Simulation summary

1. tetragonal LaSc2In3 in P4/mmm, no. 123: r2SCAN unit cell volume 149.9 Å³, number of formula units Z 1
2. Ti2Co in I4/mmm: HSE06 conventional cell volume 88.76 Å³, number of atoms in the cell 6, volume per atom 14.79 Å³
3. tetragonal LaMnFeS4 in P4/nbm, no. 125: r2SCAN volume of the unit cell (14 atoms) 315.6 Å³
4. monoclinic ordered In0.5Ga0.25Al0.25N in Pm, no. 6: TPSS cell volume V 107.6 Å³, number of atoms in the cell 8